DFT (PBEsol) gives O8 Ru1 Sr4 Ti1 [#65] a unit cell volume of 375.7 Å³ and a number of formula units Z of 2.